Calculated properties

According to r2SCAN, LaIrZnAl (space group R3m) has an average Bader volume per La atom of 23.7 Å^3, an average Bader volume per Ir atom of 32.6 Å^3, an average Bader volume per Zn atom of 19.0 Å^3 and an average Bader volume per Al atom of 9.4 Å^3.

At the r2SCAN level, Al₅Zr₃ (space group Pmmm) shows an average Bader volume per Zr atom of 17.2 Å^3 and an average Bader volume per Al atom of 19.0 Å^3.

According to r2SCAN, PbGe(PO4)2 (space group C2/m) has an average Bader volume per Pb atom of 21.7 Å^3, an average Bader volume per Ge atom of 5.7 Å^3, an average Bader volume per P atom of 2.8 Å^3 and an average Bader volume per O atom of 14.4 Å^3.

According to r2SCAN, RhGd₂LiO₆ (space group P2₁/c) has an average Bader volume per Li atom of 2.8 Å^3, an average Bader volume per Gd atom of 13.9 Å^3, an average Bader volume per Rh atom of 9.8 Å^3 and an average Bader volume per O atom of 12.3 Å^3.

According to r²SCAN+rVV10, ZrNb6Cl18 (space group R-3) has an average Bader volume per Zr atom of 11.8 Å^3, an average Bader volume per Nb atom of 13.7 Å^3 and an average Bader volume per Cl atom of 27.0 Å^3.

At the r²SCAN+rVV10 level, SnLa₂K₂S₆ (space group C2/m) shows an average Bader volume per K atom of 22.3 Å^3, an average Bader volume per La atom of 21.4 Å^3, an average Bader volume per Sn atom of 15.2 Å^3 and an average Bader volume per S atom of 34.9 Å^3.

According to r²SCAN+U, FeCa₂SbO₆ (space group P2₁/c) has an average Bader volume per Ca atom of 11.4 Å^3, an average Bader volume per Fe atom of 7.5 Å^3, an average Bader volume per Sb atom of 8.7 Å^3 and an average Bader volume per O atom of 13.0 Å^3.

According to r2SCAN, Zr₂CBi (space group P6₃/mmc) has an average Bader volume per Zr atom of 14.4 Å^3, an average Bader volume per C atom of 15.7 Å^3 and an average Bader volume per Bi atom of 30.8 Å^3.

At the r²SCAN+rVV10 level, AgO₂F (space group Cmcm) shows an average Bader volume per Ag atom of 17.8 Å^3, an average Bader volume per O atom of 11.0 Å^3 and an average Bader volume per F atom of 12.0 Å^3.

At the r2SCAN level, Hf2NiIr (space group P21/m) shows an average Bader volume per Hf atom of 13.6 Å^3, an average Bader volume per Ni atom of 16.7 Å^3 and an average Bader volume per Ir atom of 24.4 Å^3.

According to r²SCAN+U, Co2Fe3Nb(PO4)6 (space group R3) has an average Bader volume per Co atom of 10.9 Å^3, an average Bader volume per Fe atom of 7.5 Å^3, an average Bader volume per Nb atom of 8.9 Å^3, an average Bader volume per P atom of 2.8 Å^3 and an average Bader volume per O atom of 15.2 Å^3.

At the r2SCAN level, Zn₄Hf₃Mg (space group Pmmm) shows an average Bader volume per Mg atom of 6.1 Å^3, an average Bader volume per Hf atom of 17.0 Å^3 and an average Bader volume per Zn atom of 20.8 Å^3.